Calculated properties

crystal & symmetry & method & result & observed \\
\hline
Pb2IF3 & P4/nmm & r2SCAN & electronic permittivity by r2SCAN 4.54 & - \\
VOBr & Pmmn & r2SCAN+U+rVV10 & density 4.51 g/cm³; energy above competing phases -6 meV/atom & density 4.53 g/cm³ (X-ray density) \\
NaMgF$_{3}$ & No. 161 & r2SCAN & largest coupling of a longitudinal thickness vibration 11.4 %; largest longitudinal piezoelectric strain coefficient 16.1 pC/N; largest longitudinal piezoelectric stress coefficient 1.15 C/m²; largest transverse coefficient e31,f of a clamped film 0.79 C/m²; largest longitudinal piezoelectric voltage coefficient 134.7 mV m/N; largest harvesting figure e31,f²/ε 5.6 GPa & - \\
YThSbTe & P4/mmm & r2SCAN & formation energy -1.30 eV per atom & - \\
InGaUO6 & P312 & r2SCAN & volume 12.1 Å³ per atom & - \\
YbAuGe & P63/mmc & r2SCAN & shear modulus 37 GPa; Young's modulus 96 GPa & - \\
MgCuSn & No. 216 & LDA & lowest optical phonon at the zone centre (negative if imaginary) 170.2 cm⁻¹ & - \\
LiIrP & No. 129 & r2SCAN & calculated band gap 0.00 eV & - \\
La2Al3Si & Pmm2 & r2SCAN & density 4.39 g/cm³; energy above competing phases 8 meV/atom; cohesive energy 4.52 eV/atom; states at Fermi level 0.39 per eV per atom & - \\
K$_{2}$Cu$_{2}$TiS$_{4}$ & No. 21 & r2SCAN+rVV10 & volume 21.3 Å³ per atom & - \\
Tl$_{2}$Cu$_{2}$HfTe$_{4}$ & No. 21 & r2SCAN+rVV10 & formation energy -0.45 eV per atom & - \\
LuCo5 & P6/mmm & r2SCAN & density 9.68 g/cm³; cohesive energy 4.76 eV/atom; states at Fermi level 0.86 per eV per atom & - \\
Ta$_{2}$Cd$_{6}$SnC & No. 166 & PBEsol & formation energy -0.13 eV per atom & - \\
MgNiCu4 & Cmmm & r2SCAN & magnetic moment 0.00 μB per atom & - \\
BaCdS$_{2}$ & No. 63 & r2SCAN & density 4.71 g/cm³; cohesive energy 3.86 eV/atom & - \\
Ir3Ni & P-6m2 & PBEsol & volume 13.3 Å³ per atom & - \\